DFT results

We ran r²SCAN+rVV10 on LaScAs (P4/nmm) and found that its μ_0M_s is 0.15 T and its spin polarization at E_F is 55 %. When V2Co3Ga2 (R-3m) is calculated with r2SCAN, the μ_0M_s is 0.22 T and the spin polarization at E_F is 33 %. We ran r2SCAN on tetragonal Ge4MgNi15 (P4/mmm) and found that its μ_0M_s is 0.13 T and its spin polarization at E_F is -62 %. We ran r2SCAN on YbRh2Si2 (I4/mmm) and found that its μ_0M_s is 0.034 T and its spin polarization at E_F is -51 %. When monoclinic BeCsTe3V (P21/m) is calculated with r²SCAN+rVV10, the μ_0M_s is 0.12 T. When tetragonal F8GdLaLi2 (I-4) is calculated with r2SCAN, the μ_0M_s is 0.52 T. We ran r2SCAN on cubic F12Mg3NaRb4 (Im-3m) and found that its μ_0M_s is 0.041 T and its spin polarization at E_F is -99 %. We ran r2SCAN on TiCuZn (P-62m) and found that its μ_0M_s is 0.21 T and its spin polarization at E_F is 6 %. When Y3ZrS6 (R-3) is calculated with r2SCAN, the μ_0M_s is 0.047 T and the spin polarization at E_F is 93 %. When monoclinic Co3Fe5 (C2) is calculated with r2SCAN, the μ_0M_s is 2.46 T and the spin polarization at E_F is -25 %. When tetragonal HfMn5Ti4 (P4/mmm) is calculated with r2SCAN, the μ_0M_s is 0.56 T and the spin polarization at E_F is -57 %. When tetragonal CMn2Ti (P4/nmm) is calculated with r2SCAN, the μ_0M_s is 0.028 T and the spin polarization at E_F is -3 %. We ran r²SCAN+U on monoclinic CaF5Ti (P21/c) and found that its μ_0M_s is 0.11 T. We ran r2SCAN on tetragonal B2Co2Gd (I4/mmm) and found that its μ_0M_s is 1.37 T and its spin polarization at E_F is 7 %. Measurements on B2Co2Gd (I4/mmm) find a saturation moment per atom of 1.28 μB. When hexagonal NpP3Zn3 (P63/mmc) is calculated with r2SCAN, the μ_0M_s is 0.34 T and the spin polarization at E_F is 100 %. We ran r2SCAN on orthorhombic Fe6MnV5 (Cmmm) and found that its μ_0M_s is 0.64 T and its spin polarization at E_F is 13 %.